Simulation summary

Task: estimate the r²SCAN+rVV10 result for the Al2MgBa2As4(20-1) surface (C2/m, no. 12) (top layer half a plane of Mg, then As).
Answer: out-of-plane displacement of outer magnesium atoms (positive away from the slab centre) -0.73 Å

Q: What does r2SCAN give for Al2Sc6ON (Fm-3m, no. 225)?
A: The V/N is 16.9 Å^3/atom.

Task: estimate the r²SCAN+rVV10 result for CrTeSe4 (C2/m, no. 12) (T = 600 K).
Answer: median velocity of phonons carrying heat along the worst-conducting direction 0.86 km s⁻¹ and median relaxation time of heat-carrying phonons along the lowest-κ direction 20 ps

Q: What does PBEsol give for Ag7Mo (I4/mmm, no. 139) (remark: not the ground state)?
A: The Debye temperature from elastic constants is 240.9 K.

Task: estimate the r²SCAN with HSE06 band edges result for Au vacancy in Ba4AgAuO6 (Cmcm) (in the growth that favours it most).
Answer: formation energy at the VBM for charge state +3 2.37 eV, formation energy at the VBM for charge state +2 1.78 eV, formation energy at the VBM for charge state +1 2.07 eV, formation energy at the VBM for charge state 0 2.51 eV, formation energy at the VBM for charge state -1 3.47 eV and formation energy at the VBM for charge state -2 4.97 eV

Task: estimate the r²SCAN+rVV10 result for amorphous antimony-tellurium-sulfur (15 at.% Sb, 65 at.% Te and 20 at.% S) (remark: a learned potential made the glass).
Answer: harmonic specific heat at 100 K 0.182 J g⁻¹ K⁻¹, harmonic specific heat at 150 K 0.205 J g⁻¹ K⁻¹, harmonic specific heat at 200 K 0.215 J g⁻¹ K⁻¹, harmonic specific heat at 250 K 0.220 J g⁻¹ K⁻¹, harmonic specific heat at 300 K 0.224 J g⁻¹ K⁻¹ and harmonic specific heat at 400 K 0.227 J g⁻¹ K⁻¹

Q: What does r²SCAN+rVV10 give for Tl3AtCl2 (C2/c, no. 15)?
A: The minimum Tl–Cl interatomic distance is 3.13 Å and the minimum Tl–At interatomic distance is 3.35 Å.

Task: estimate the r2SCAN result for AuV6Ge (Pm-3, no. 200) (remark: metallic, and in good metals electrons carry most of the heat).
Answer: bulk-to-shear modulus ratio 1.74, longitudinal sound velocity vL 5.55 km s⁻¹, transverse sound velocity 3.17 km s⁻¹, mean acoustic wave velocity 3.52 km s⁻¹, Debye temperature TD 433 K and κ_min 1.1 W/mK

Task: estimate the r2SCAN result for Zr9Ta3Pd32Al14 (P4mm).
Answer: E_form -0.80 eV atom⁻¹

Task: estimate the r²SCAN with HSE06 band edges result for Y on Al's site in wurtzite AlN (P63mc).
Answer: PL band width W(300 K) for electron capture by the +1 state 0.55 eV

Task: estimate the LDA result for SiBiS3 (P-31m, no. 162).
Answer: directionally averaged hole effective mass (harmonic mean) 0.435 mₑ, GH 15.14 GPa, Young's modulus (Voigt–Reuss–Hill average) 39.43 GPa, elastic stiffness coefficient c11 88.51 GPa and elastic stiffness coefficient c12 40.57 GPa

Task: estimate the r2SCAN result for skutterudite CoSb3.
Answer: Fröhlich coupling constant α for electrons 0.080, e⁻ polaron binding energy 2.3 meV, electron polaron mass 0.21 mₑ, Frohlich coupling strength for holes 0.057, hole polaron stabilization energy 1.7 meV and polaron-renormalised hole mass 0.10 mₑ

Task: estimate the r2SCAN result for the Al/3C-SiC(110) contact.
Answer: interfacial energy γ 1.85 J m-2

Task: estimate the r²SCAN+rVV10 result for TmTe2 (P4/nmm, no. 129).
Answer: imaginary part of the interband dielectric function at 0.5 eV 4.6, imaginary part of the interband dielectric function at 0.75 eV 1.5, imaginary part of the interband dielectric function at 1 eV 1.1, imaginary part of the interband dielectric function at 1.25 eV 1.8, imaginary part of the interband dielectric function at 1.5 eV 2.6 and imaginary part of the interband dielectric function at 2 eV 3.8

Task: estimate the r2SCAN result for NaMg4As3 (R-3m).
Answer: energy above the ground-state hull 24 meV/atom, cohesive energy (E_coh) 2.84 eV atom⁻¹ and calculated density 3.09 g/cm3

Q: What does HSE06 give for a (11-20) film of Ba3Au (about 14 Å thick, with Ag for the outermost Au)?
A: The density of states N(E) averaged over approximately EF ± 0.2 eV is 1.080 states/eV per atom.